Calculated properties

Within r2SCAN+rVV10, Cs₃Sc₃NpSe₈ (#166) is found to have a nearest neighbours (Sc–Se) of 2.73 Å, a nearest neighbours (Np–Se) of 2.82 Å and a nearest neighbours (Cs–Se) of 3.56 Å. Within HSE06 hybrid DFT, CdMnO₃ (#148) is found to have a theoretical least direct gap of 3.15 eV. the K₂O (111) [Fm-3m]/SnSe₂ (0001) [P-3m1] interface was studied in r2SCAN+rVV10, where its work of separation equals 0.520 J/m², its shortest distance across equals 3.16 Å and its interface dipole equals -3.30 eV. La₂Ni₁₅Al₂ (#166) was studied in r2SCAN meta-GGA, where its nearest neighbours (Ni–Ni) equals 2.39 Å, its nearest neighbours (Al–Al) equals 2.52 Å and its nearest neighbours (La–Ni) equals 3.00 Å.